Formula & Symmetry & Theory & Remark & Result & experiment \\
\hline
Ca2Fe2N3 & C2/m, monoclinic & PBEsol+DMFT & - & electronic heat capacity coefficient γ 25.452 mJ/(mol K²) & - \\
As6CaO24Ti4 & R-3, rhombohedral & r²SCAN & - & vibrational entropy (50 K) 49 J/(mol K); vibrational entropy (100 K) 168 J/(mol K); vibrational entropy (200 K) 424 J/(mol K); vibrational entropy (298 K) 648 J/(mol K); vibrational entropy (600 K) 1148 J/(mol K); vibrational entropy (1000 K) 1564 J/(mol K) & - \\
Gd2WO6 & P212121 & r²SCAN & - & vibrational entropy (50 K) 17.1 J/(mol K); vibrational entropy (100 K) 55.8 J/(mol K); vibrational entropy (200 K) 132.3 J/(mol K); vibrational entropy (298 K) 195.3 J/(mol K); vibrational entropy (600 K) 331.2 J/(mol K); vibrational entropy (1000 K) 441.0 J/(mol K) & - \\
Ba3O9OsY2 & P-3m1, trigonal & r²SCAN & - & energy above hull 6 meV/atom; cohesive energy 6.10 eV/atom; states at Fermi level 0.38 per eV per atom; unenhanced Sommerfeld coefficient 13.5 mJ/(mol K²); density 6.64 g/cm³; formation energy with spin-orbit coupling -2.906 eV/atom & - \\
Ba2Bi3 & Immm, orthorhombic & r2SCAN+rVV10 & - & isochoric heat capacity (50 K) 92.5 J/(mol K); isochoric heat capacity (100 K) 115.0 J/(mol K); isochoric heat capacity (200 K) 122.0 J/(mol K); isochoric heat capacity (298 K) 123.5 J/(mol K); isochoric heat capacity (600 K) 124.5 J/(mol K); isochoric heat capacity (1000 K) 124.5 J/(mol K) & - \\
AsCa2NNi & P4/mmm, tetragonal & r²SCAN & - & energy above hull 73 meV/atom; cohesive energy 4.20 eV/atom; states at Fermi level 0.40 per eV per atom; unenhanced Sommerfeld coefficient 4.75 mJ/(mol K²); density 4.16 g/cm³ & - \\
La2AsSe & Pmmn & GGA-PBEsol & - & lowest optical phonon at the zone centre (negative if imaginary) 64.57 cm⁻¹; mean linear thermal expansion coefficient at 300 K 9.658 10⁻⁶/K; mean Grüneisen parameter at 300 K 1.488; heat capacity at constant pressure at 300 K 98.88 J/(mol K); entropy at 298.15 K 157.68 J/(mol K) & - \\
Pd2Sc3Zn & P4/mmm, tetragonal & r²SCAN & - & energy above hull 0.0 meV/atom; cohesive energy 4.37 eV/atom; states at Fermi level 0.58 per eV per atom; unenhanced Sommerfeld coefficient 8.16 mJ/(mol K²); density 6.34 g/cm³ & - \\
Na6IrO6(O2) & P-1 & r²SCAN & - & energy above hull 27 meV/atom; cohesive energy 3.71 eV/atom; states at Fermi level 0.28 per eV per atom; unenhanced Sommerfeld coefficient 10.1 mJ/(mol K²); density 4.15 g/cm³; formation energy with spin-orbit coupling -1.295 eV/atom & - \\
CRe2SiTb & Cmcm, orthorhombic & r²SCAN & 4f levels left out & energy above hull 0.0 meV/atom; states at Fermi level 0.43 per eV per atom; unenhanced Sommerfeld coefficient 5.05 mJ/(mol K²); density 12.23 g/cm³; formation energy with spin-orbit coupling -0.541 eV/atom & - \\
BCu2In2Pt4 & I4/mmm, tetragonal & r²SCAN & - & energy above hull 58 meV/atom; cohesive energy 4.97 eV/atom; states at Fermi level 0.40 per eV per atom; unenhanced Sommerfeld coefficient 8.37 mJ/(mol K²); density 14.31 g/cm³; formation energy with spin-orbit coupling -0.335 eV/atom & - \\
AlGeP & P3m1, trigonal & r²SCAN & - & isochoric heat capacity (50 K) 11.4 J/(mol K); isochoric heat capacity (100 K) 30.0 J/(mol K); isochoric heat capacity (200 K) 54.3 J/(mol K); isochoric heat capacity (298 K) 64.2 J/(mol K); isochoric heat capacity (600 K) 72.0 J/(mol K); isochoric heat capacity (1000 K) 73.8 J/(mol K) & - \\
Ca2Ru2Zn15 & R-3m & r²SCAN & - & energy above hull 46 meV/atom; cohesive energy 2.23 eV/atom; states at Fermi level 0.37 per eV per atom; unenhanced Sommerfeld coefficient 16.5 mJ/(mol K²); density 7.08 g/cm³ & - \\
Gd7O12Y & I2_12_12_1, orthorhombic & r²SCAN & - & isochoric heat capacity (50 K) 74 J/(mol K); isochoric heat capacity (100 K) 188 J/(mol K); isochoric heat capacity (200 K) 344 J/(mol K); isochoric heat capacity (298 K) 414 J/(mol K); isochoric heat capacity (600 K) 474 J/(mol K); isochoric heat capacity (1000 K) 490 J/(mol K) & - \\
Au4Ba7Pd & Cm, monoclinic & r²SCAN & - & energy above hull 19 meV/atom; cohesive energy 3.30 eV/atom; states at Fermi level 0.65 per eV per atom; unenhanced Sommerfeld coefficient 18.2 mJ/(mol K²); density 6.45 g/cm³; formation energy with spin-orbit coupling -0.624 eV/atom & - \\
AsTiZr & I4/mmm, tetragonal & r²SCAN & - & isochoric heat capacity (50 K) 12.3 J/(mol K); isochoric heat capacity (100 K) 39.6 J/(mol K); isochoric heat capacity (200 K) 62.4 J/(mol K); isochoric heat capacity (298 K) 68.7 J/(mol K); isochoric heat capacity (600 K) 73.2 J/(mol K); isochoric heat capacity (1000 K) 74.4 J/(mol K) & - \\
GeNi2Sc & P6_3/mmc, hexagonal & r²SCAN & - & energy above hull 27 meV/atom; cohesive energy 4.94 eV/atom; states at Fermi level 0.51 per eV per atom; unenhanced Sommerfeld coefficient 4.76 mJ/(mol K²); density 6.91 g/cm³ & - \\
La2Ni3 & Immm, orthorhombic & r²SCAN & - & energy above hull 2 meV/atom; cohesive energy 4.63 eV/atom; states at Fermi level 0.53 per eV per atom; unenhanced Sommerfeld coefficient 6.30 mJ/(mol K²); density 7.94 g/cm³ & - \\
Heusler NbNi2Sn & - & PBEsol+DMFT & - & electronic heat capacity coefficient γ 5.944 mJ/(mol K²) & Sommerfeld coefficient = 5.16 mJ/(mol K²) (Heusler) \\
Ni2Al3 & I4/mmm & PBEsol+DMFT & - & electronic heat capacity coefficient γ 2.925 mJ/(mol K²) & - \\
LiAlCl4 (lithium tetrachloroaluminate) & P2_1/c, monoclinic & r²SCAN & - & vibrational entropy (50 K) 31.2 J/(mol K); vibrational entropy (100 K) 78.6 J/(mol K); vibrational entropy (200 K) 150.6 J/(mol K); vibrational entropy (298 K) 201.6 J/(mol K); vibrational entropy (600 K) 300.0 J/(mol K); vibrational entropy (1000 K) 375.0 J/(mol K) & - \\
Zr6GaBi & Pm-3 & r²SCAN & - & energy above hull 114 meV/atom; cohesive energy 5.19 eV/atom; states at Fermi level 0.88 per eV per atom; unenhanced Sommerfeld coefficient 16.64 mJ/(mol K²); density 7.80 g/cm³; formation energy with spin-orbit coupling -0.269 eV/atom & - \\
Ba3C3N3Rh & P6_3/m, hexagonal & r²SCAN & - & isochoric heat capacity (50 K) 70 J/(mol K); isochoric heat capacity (100 K) 119 J/(mol K); isochoric heat capacity (200 K) 168 J/(mol K); isochoric heat capacity (298 K) 193 J/(mol K); isochoric heat capacity (600 K) 222 J/(mol K); isochoric heat capacity (1000 K) 236 J/(mol K) & - \\
FNdSe & P4/nmm, tetragonal & r²SCAN & - & vibrational entropy (50 K) 8.7 J/(mol K); vibrational entropy (100 K) 31.5 J/(mol K); vibrational entropy (200 K) 70.8 J/(mol K); vibrational entropy (298 K) 97.8 J/(mol K); vibrational entropy (600 K) 148.2 J/(mol K); vibrational entropy (1000 K) 186.0 J/(mol K) & - \\